r2SCAN shifted to the HSE06 gap run on BaHfGe2O7 in C2 finished: principal refractive index at 589 nm (axis inclined 20° to c) = 1.81, b-axis refractive index at 589 nm = 1.84, RI at 589 nm (vibration direction 29° from a) = 1.86
r2SCAN+U shifted to the HSE06 gap run on rhombohedral Cu₂Ti₃SbP₆O₂₄ in R3 finished: refractive index at 589 nm (E ⊥ c) = 1.86, refractive index along the c axis at 589 nm = 2.42
r2SCAN+U shifted to the HSE06 gap run on tetragonal CoAcSr₂O₅ in I4/mcm finished: refractive index at 589 nm (E ⊥ c) = 2.06, refractive index along the c axis at 589 nm = 2.07
r2SCAN shifted to the HSE06 gap run on monoclinic PuBa₂TlO₆ in C2/m finished: RI at 589 nm (vibration direction 21° from a) = 2.59, b-axis refractive index at 589 nm = 2.65, principal refractive index at 589 nm (axis inclined 12° to c) = 2.65